Calculated properties

According to r2SCAN, AuScO₂ (No. 166) has a volume of 13.8 Å³/atom. According to B3PW91, rocksaline MgMoN₂ (P = 3 GPa) has a theoretical band gap of 1.74 eV.